Computed values

r2SCAN run on Pd₂AgAu (space group R3m) finished: interband ε2 (3 eV) = 8.9, interband ε2 (5 eV) = 4.5
PBEsol run on Sn₃Ge₈C₃ (space group Cm), Geᵢ×, 42-atom host supercell finished: largest shift of a host atom = 1.857 Å
r2SCAN run on TiNiPtGa (space group F-43m) finished: unscreened plasma energy of free electrons = 3.88 eV, lowest plasmon = 15.08 eV, sunlight absorbed by an opaque piece = 48 %, daylight through a 10 nm film = 23 %, mean interband ε2 from 800 to 2500 nm = 28
r2SCAN+rVV10 run on pyrite-type MgSe₂ (space group Pa-3) finished: lowest optical vibration at Γ = 81 cm⁻¹, highest vibration at Γ, with the longitudinal shift = 302 cm⁻¹
r2SCAN run on La₆IrIn₂ (space group P-62m) finished: plasma frequency = 1.94 eV, rms Fermi velocity = 2.02 ×10⁵ m/s, resistivity times mean free path = 29.9 ×10⁻¹⁶ Ω m², lowest plasma frequency = 1.56 eV, highest plasma frequency = 2.53 eV, resistivity times mean free path along best axis = 18.5 ×10⁻¹⁶ Ω m²
HSE06 run on Na₂LiGdI₆ (space group C2) finished: calculated band gap = 3.97 eV
r2SCAN+rVV10 run on Na₃Y₃PuSe₈ (space group R-3m) finished: energy above hull = 39 meV/atom, cohesive energy = 4.67 eV/atom, density = 5.01 g/cm³, formation energy with spin-orbit coupling = -1.893 eV/atom
r2SCAN run on BₓIn₁₋ₓP (x = 0.969) (space group F-43m), configurationally random alloy finished: mean nearest neighbour distances (B–P) = 1.97 Å, mean nearest neighbour distances (In–P) = 2.34 Å
r2SCAN+U run on AcFeTeO₆ (space group P-31c) finished: largest spin moment within a sphere = 4.02 μB
r2SCAN+rVV10 run on Cs2RbMgCl5 (space group Immm) finished: electron mass (along a) = 0.45 m_e, electron mass (along b) = 0.48 m_e, electron mass (along c) = 0.52 m_e
r2SCAN run on Zn2SiO4 (space group I-42m) (remark: signs depend on the cell's orientation) finished: electrons' part of the Pockels coefficient (r41) = 0.04 pm/V, electrons' part of the Pockels coefficient (r63) = 0.04 pm/V
r2SCAN+rVV10 run on RbSrAs (space group P4/nmm) finished: energy above hull = 26 meV/atom, cohesive energy = 2.92 eV/atom, density = 3.54 g/cm³